DFT results

Q: What does r2SCAN meta-GGA give for PbNiIO6 [P312]?
A: The computed minimum direct energy gap is 0.57 eV and the computed band gap in the presence of spin-orbit coupling is 0.48 eV.

Q: What does LAK give for CN2OS2 [P2_12_12_1] (remark: doubtful: it includes the strain energy of another functional's geometry)?
A: The formation energy is 0.09 eV per atom.

Q: What does DFT (PBEsol) give for Mg2Y3Sc [P4/mmm] (-3% uniaxial strain along [100]) (remark: without LO-TO splitting)?
A: The maximum zone-center phonon frequency (no LO-TO splitting) is 228 cm⁻¹.

Task: estimate the HSE06 hybrid DFT result for the (100) surface of wakefieldite (YVO4) (O-terminated, with YVO2 beneath, from the bulk band edges).
Answer: surface electron affinity χ 4.19 eV

Q: What does PET-OMat-S (machine-learned potential) give for Zr3Ir6Fe2Co intermetallic [C2/m]?
A: The volume is 15.0 Å^3/atom.

Q: What does r²SCAN+rVV10 give for the lanthanum iron iodide La2Fe2I [P6_3/mmc]?
A: The N(E_F) is 0.36 per eV per atom.

Q: What does r²SCAN+rVV10 give for the copper mercury tin selenide Cu2HgSnSe4 [Pmn2_1]?
A: The nearest-neighbour Cu–Se distance is 2.39 angstrom, the nearest-neighbour Sn–Se distance is 2.57 angstrom and the nearest-neighbour Hg–Se distance is 2.66 angstrom.

Q: What does r²SCAN shifted to the HSE06 gap give for Li4Pu3AsS8 [R-3m]?
A: The computed offset of the absorption onset above the band gap is 0.27 eV, the E_onset (direct absorption, α = 10/μm) is 2.73 eV, the absorption coefficient at 589 nm from direct transitions is 0.00 per μm and the ideal solar cell efficiency for a 0.5 μm thick absorber with direct absorption only is 15.0 %.

Q: What does r2SCAN meta-GGA give for MgAu5Ga intermetallic [P4/mmm]?
A: The N(E_F) is 0.30 per eV per atom.

Task: estimate the DFT-LDA result for a neutral P monovacancy (V_{P}) (site 1 of 4) in ordered In0.625Ga0.375P0.5As0.5 [R3m] (supercell size: 48 atoms, reference: pure elements) (remark: doubtful: it includes the strain energy of another functional's geometry).
Answer: defect formation enthalpy ΔH_f 2.72 eV

Task: estimate the r2SCAN meta-GGA result for the calcium scandium neptunium nitride Ca2ScNpN4 [P2/m].
Answer: avg. Bader vol. (Ca) 12.0 Å³, avg. Bader vol. (Sc) 9.3 Å³, avg. Bader vol. (Np) 15.8 Å³ and avg. Bader vol. (N) 15.5 Å³

Task: estimate the r²SCAN with HSE06 band edges result for interstitial Zr in Mg6ZrO8 [Fm-3m] (remark: further charges may be stable; The perfect crystal gains by a distortion that a defect or a carrier set off in another calculation, so it is probably unstable at 0 K, and these numbers are for the undistorted form).
Answer: E(3+/4+) - E_VBM 4.29 eV, E_CBM - E(3+/4+) 1.92 eV, E(2+/3+) - E_VBM 4.78 eV, E_CBM - E(2+/3+) 1.44 eV, E(+/2+) - E_VBM 5.26 eV and E_CBM - E(+/2+) 0.96 eV

Q: What does r2SCAN meta-GGA give for ScMgNi5 intermetallic [R3m]?
A: The signed distance to the hull of all other phases (positive above) is 11 meV/atom and the DOS(E_F) is 0.69 per eV per atom.

Q: What does r²SCAN+U give for the (110) surface of yttrium magnesium manganese oxide Y2MgMnO6 [C2/m] (terminated by half a plane of Mg, with O beneath)?
A: The sphere-integrated magnetisation of the outermost manganese atoms is 2.54 Bohr magnetons.

Task: estimate the r2SCAN meta-GGA result for ScTaPt4 intermetallic [C2/m].
Answer: V_zz at the Sc nucleus 4.22 ×10²¹ V/m², EFG asymmetry parameter η at the Sc site 0.27, magnitude of the Sc quadrupole coupling constant 22.5 MHz and highest ν_NQR(Sc) 4.78 MHz

Q: What does r²SCAN+rVV10 give for a Ga(010)/SiC(11−20) (4H structure) stack?
A: The vertical distance across the interface is 1.71 angstrom.

Q: What does r2SCAN meta-GGA give for the zirconium sulfide Zr2S3 [C2/m]?
A: The nearest-neighbour Zr–S distance is 2.53 angstrom.

Task: estimate the r2SCAN meta-GGA result for ZnAlON [Pmc21].
Answer: frequency of the most intense IR-active phonon 547 cm⁻¹, highest infrared intensity among the vibrational modes 688 km/mol, total IR intensity 2986 km/mol and frequency of the highest polar LO mode 904 cm⁻¹

Task: estimate the r2SCAN meta-GGA result for Sr2PtSbO6 [C2/m] (at T = 600 K).
Answer: median free path of the heat carriers 13 nm, median group velocity of heat-carrying phonons 2.9 km s⁻¹ and median lifetime of heat-carrying phonons 4.4 ps

Q: What does PET-OMAD-S (machine-learned potential) give for Sn3SeTe2 [Immm]?
A: The volume is 29.4 Å^3/atom.

Q: What does r²SCAN+rVV10 give for amorphous 69.6SnO2·24.2In2O3·6.2SiO2 (remark: a learned potential made the glass)?
A: The mean Born effective charge of indium is 3.36 e, the mean Born effective charge of oxygen is -2.08 e, the mean Born effective charge of silicon is 3.37 e and the mean Born effective charge of tin is 4.06 e.

Q: What does r²SCAN, from the Fermi surface give for VRu2Ir intermetallic [Cmcm]?
A: The ⟨ħω_p⟩ is 4.72 eV.

Q: What does r²SCAN+U give for the gallium titanium fluoride GaTiF6 [P-1]?
A: The isochoric specific heat capacity (298 K) is 0.708 J/g·K.

Q: What does r²SCAN+rVV10 give for Cs2RbGe2Cl7 [C2/m]?
A: The average Bader charge of Cs is 0.88 e, the average Bader charge of Rb is 0.90 e, the average Bader charge of Ge is 1.16 e and the average Bader charge of Cl is -0.71 e.

Task: estimate the r2SCAN meta-GGA result for Y2ZrRh3 intermetallic [P-3m1] (remark: metallic, and in good metals electrons carry most of the heat).
Answer: electronic thermal conductivity at 300 K from the Wiedemann–Franz law (PBEsol) 35 W/(m K), Pugh's ratio B/G 3.98, longitudinal speed of sound 4.60 km s⁻¹, shear wave velocity 2.00 km s⁻¹, v_m 2.25 km s⁻¹, Debye temperature 251 K and minimal lattice thermal conductivity (k_min) 0.67 W/(m K)

Task: estimate the r²SCAN with HSE06 band edges result for Nb replacing Hf (Nb_{Hf}) in HfOS [P2_13].
Answer: unpaired-spin count for q = +1 0.00, unpaired-spin count for q = 0 1 and unpaired-spin count for q = -1 2

Q: What does r²SCAN with HSE06 band edges give for a film of FeAs on 6H-SiC(0001) (remark: this method failed its lab check)?
A: The barrier height Φ_Bn is 1.27 eV and the barrier height Φ_Bp is 1.64 eV.

Q: What does r2SCAN meta-GGA give for NiPdCuAl intermetallic [I-4m2]?
A: The V_zz at the Ni nucleus is 3.20 ×10²¹ V/m², the EFG asymmetry parameter η at the Ni site is 0.00, the magnitude of the Ni quadrupole coupling constant is 12.5 MHz, the highest ν_NQR(Ni) is 6.26 MHz, the V_zz at the Pd nucleus is 5.25 ×10²¹ V/m² and the EFG asymmetry parameter η at the Pd site is 0.00.

Task: estimate the r²SCAN+rVV10 result for Sn3O4 [P21/c].
Answer: B_0 42 GPa

Task: estimate the r²SCAN+rVV10 result for CdBiSb [P-1].
Answer: real part ε_1 of the complex permittivity for 633 nm light -4.5 and imaginary part of the dielectric function at 633 nm 32

Task: estimate the r2SCAN meta-GGA result for the strontium bismuth aluminum oxide Sr2BiAlO6 [I4/m].
Answer: volume 12.5 Å^3/atom

Task: estimate the evGW@r²SCAN result for AgPS [Pnma].
Answer: computed largest eigenvalue gap in the neighborhood of the Fermi level 0.868 eV and computed HOMO-LUMO gap 0.868 eV